First-principles data

hexagonal Co1 Y1 (P6_3/mmc)
functional: r2SCAN meta-GGA
conventional cell volume: 83.21 Å³
number of formula units Z: 2

GdB3O6 (C2/c)
functional: PET-OMat-S (machine-learned potential)
cell volume V (Z = 4): 404.8 Å³
volume per atom: 10.12 Å³

hexagonal Sc2 Sn1 (P6_3/mmc)
functional: DFT (PBEsol)
volume of the unit cell (6 atoms): 131.0 Å³

tetragonal Ce2 Cl2 Mn1 N2 (I4/mmm)
functional: DFT (PBEsol)
cell volume V: 224.4 Å³
number of atoms in the cell: 14

monoclinic Ac1 Cu1 O6 Pu1 (C2)
functional: r2SCAN+U
volume of the conventional unit cell: 270.4 Å³
number of atoms in the cell: 18

trigonal F1 Na2 Ni1 O2 (P-3m1)
functional: PBE+U
conventional cell volume: 131.6 Å³
number of atoms in the cell: 12
volume per atom: 10.97 Å³

rhombohedral C1 P1 V1 W1 (R3m)
functional: DFT (PBE)
cell volume V (hexagonal axes, Z = 3): 146.2 Å³
volume per atom: 12.18 Å³

monoclinic Mg2 P4 Si1 Sn1 (C2)
functional: DFT (PBE)
unit cell volume: 744.2 Å³
number of atoms in the cell: 32